| crystal | symmetry | functional | result |
|---|---|---|---|
| hexagonal WSiC2 | P63mc, #186 | GGA-PBEsol | unit cell volume 92.42 Å³; number of formula units Z 2; volume per atom 11.55 Å³ |
| LaPtBN | P4/nmm | PET-OMAD-S (machine-learned potential) | unit cell volume (8 atoms) 114.8 Å³ |
| hexagonal RhAuSe2 | P63/mmc, #194 | PET-OMAD-S (machine-learned potential) | unit cell volume 170.8 Å³; number of atoms in the cell 8; volume per atom 21.35 Å³ |
| cubic copper(I) chloride (CuCl) | Pa-3, #205 | r2SCAN+rVV10 | unit cell volume (Z = 8) 271.0 Å³ |
| trigonal SnTiS3Se | P3m1, #156 | rev-vdW-DF2 | unit cell volume 130.6 Å³; number of atoms in the cell 6 |
| tetragonal ordered ZrNbAl0.5Ga0.5 | P4/nmm, #129 | r²SCAN | unit cell volume (12 atoms) 230.1 Å³; volume per atom 19.17 Å³ |
| monoclinic niobium triselenide (NbSe3) | P21/m, #11 | r2SCANh | unit cell volume (24 atoms) 540.7 Å³ |
| hexagonal WHfN2 | P-6m2, #187 | PET-OMat-S (machine-learned potential) | unit cell volume 44.08 Å³; number of atoms in the cell 4; volume per atom 11.02 Å³ |
| NaMnBr4 | Fdd2 | r2SCAN+U | unit cell volume 1401 Å³; number of formula units Z 8; volume per atom 29.18 Å³ |
| PdNi5 | P-3m1 | r²SCAN | unit cell volume 68.57 Å³; number of atoms in the cell 6 |
| cubic Ir8Hf3Mg4Sc | Pm-3m, #221 | r²SCAN | unit cell volume 254.4 Å³; number of atoms in the cell 16 |
| FeNbO4 | C2/m | r2SCAN+rVV10 | unit cell volume (24 atoms) 303.6 Å³ |